First-principles data

With DFT (PBEsol), we obtain for the titanium aluminum oxide Ti6Al2O (space group P-3m1) a volume of the conventional unit cell of 132.1 Å³ and a number of formula units Z of 1. With PBEsol+SOC, we obtain for YHfZr2 intermetallic (space group P4/mmm) a conventional cell volume (Z = 1) of 94.12 Å³. Calculations on Ba2Si3O8 (space group P21/c) with DFT (r2SCAN) yield a conventional cell volume (Z = 4) of 818.8 Å³. Calculations on Na3AcCl6 (space group P21/c) with hybrid DFT (HSE06) yield a unit cell volume (Z = 2) of 574.4 Å³. Calculations on Nb3Ge5As (space group C2) with DFT (r2SCAN) yield a volume of the conventional unit cell of 292.2 Å³ and a number of atoms in the cell of 18. With DFT (PBE), we obtain for the magnesium vanadium arsenide MgVAs2 (space group P63/mmc) a cell volume V of 145.9 Å³ and a number of atoms in the cell of 8. Calculations on CoMnV2O7 (space group C2) with MACE-MPA-0 (machine-learned potential) yield a conventional cell volume of 286.4 Å³ and a number of atoms in the cell of 22. With DFT (r2SCAN), we obtain for Mg3Ni20P6 (space group Fm-3m) a conventional cell volume of 1331 Å³ and a number of atoms in the cell of 116. With DFT (r2SCAN), we obtain for Ta3Au2 intermetallic (space group I4/mmm) a unit-cell volume of 175.5 Å³ and a number of atoms in the cell of 10. Calculations on CeBiOS2 (space group R-3m) with r2SCAN+rVV10 yield a unit cell volume (hexagonal axes) of 675.9 Å³ and a number of atoms in the cell of 30. With DFT (PBEsol), we obtain for zinc-blende AlP a unit-cell volume of 163.6 Å³ and a number of atoms in the cell of 8. With DFT (PBEsol), we obtain for the magnesium aluminum indium selenide Mg2Al3InSe8 (space group R-3m) a unit-cell volume (hexagonal axes) of 963.2 Å³, a number of formula units Z of 3 and a volume per atom of 22.93 Å³. With HISS, we obtain for Zr2W2C3 (space group R-3m) a cell volume V (hexagonal axes, Z = 3) of 260.5 Å³. With PET-OMat-S (machine-learned potential), we obtain for TiCoNi2Si2 (space group P21/m) a cell volume V of 144.4 Å³ and a number of formula units Z of 2. Calculations on B1 CrC with hybrid DFT (HSE06) yield a unit cell volume (8 atoms) of 71.01 Å³ and a volume per atom of 8.876 Å³. Calculations on Al2Se5 (space group C2/m) with DFT-LDA yield a conventional cell volume (14 atoms) of 330.7 Å³ and a volume per atom of 23.62 Å³.